First-principles data

CsHgGaSe$_{3}$ (cesium mercury gallium selenide) [C2/c]
functional: r2SCAN+rVV10
conventional cell volume: 2960 Å³
number of atoms in the cell: 96

BaZrF$_{6}$ (barium zirconium fluoride) [Cmcm]
functional: PBE
cell volume V: 899.8 Å³
number of formula units Z: 4
volume per atom: 28.12 Å³

Ba$_{6}$ZrO$_{8}$ (barium zirconium oxide) [Fm-3m]
functional: r2SCAN
volume of the conventional unit cell: 1251 Å³
number of atoms in the cell: 60

RbLuS$_{2}$ (rubidium lutetium sulfide) [R-3m]
functional: r2SCAN+rVV10
unit cell volume (hexagonal axes): 308.3 Å³
number of atoms in the cell: 12

CdMgS$_{2}$ (cadmium magnesium sulfide) [I-42d]
functional: PBEsol
unit cell volume: 377.6 Å³
number of formula units Z: 4
volume per atom: 23.60 Å³

intermetallic Mg$_{6}$Pd$_{2}$Cu [P-3m1]
functional: r2SCAN+SOC
cell volume: 156.6 Å³
number of formula units Z: 1
volume per atom: 17.40 Å³

BaY$_{2}$Se$_{3}$ (barium yttrium selenide) [C2/m]
functional: PBEsol
volume of the unit cell: 313.9 Å³
number of formula units Z: 2

V$_{6}$MoGe (vanadium molybdenum germanide) [Cmmm]
functional: r2SCAN
volume of the unit cell: 216.6 Å³
number of atoms in the cell: 16

B2 MoW
functional: PBEsol
unit cell volume: 31.02 Å³
number of formula units Z: 1

SrMn2As2 [P-3m1]
functional: PBEsol
remark: not the ground state
unit cell volume: 98.53 Å³
number of formula units Z: 1

Cs2TlCrCl6 [Fm-3m]
functional: PBE
conventional cell volume: 1295 Å³
number of formula units Z: 4

LiAgH2 [Pmn21]
functional: PET-MAD-S 1.6+D3(BJ) (machine-learned potential)
unit cell volume: 82.87 Å³
number of formula units Z: 2

Ag$_{2}$CdSnSe$_{4}$ (silver cadmium tin selenide) [I-42m]
functional: r2SCAN
volume of the unit cell (16 atoms): 448.6 Å³
volume per atom: 28.03 Å³

Bi$_{3}$SbS$_{3}$Te$_{3}$ [Pm]
functional: r2SCAN+rVV10
unit-cell volume (Z = 1): 301.5 Å³

intermetallic MoNiGa [Imma]
functional: r2SCAN+rVV10
conventional cell volume: 154.0 Å³
number of atoms in the cell: 12

PbHgSe2 [P3m1]
functional: r2SCAN
volume of the unit cell (4 atoms): 120.7 Å³